Q: What does r²SCAN give for OsSr2K3O6 (C2/m)?
A: The conduction-band effective mass along a is 2.8 m_e and the effective electron mass in the b direction is 47 m_e.

Q: What does HSE06 give for a Sr dopant on a Zr site paired with an Al dopant on a Zr site (SrZr–AlZr) in monoclinic ZrO2 (P21/c) (remark: the host may rearrange around Al_Zr–Sr_Zr(-1))?
A: The spin magnetic moment in the -1 charge state is 0 μB.

Task: estimate the TM result for hexagonal WC (P-6m2) (+4.5% shear strain between [0001] and [11-20]).
Answer: average DOS within approximately ±0.2 eV of the Fermi level 0.143 states/eV per atom, elastic strain energy 21.05 meV atom⁻¹ and shearing stress (τ) 14.35 GPa

Q: What does r²SCAN give for IrMg2BiO8 (Cmmm)?
A: The average phonon frequency of the Bi atoms is 137 cm⁻¹, the average phonon frequency of the Mg atoms is 307 cm⁻¹, the average phonon frequency of the Ir atoms is 215 cm⁻¹ and the average phonon frequency of the O atoms is 449 cm⁻¹.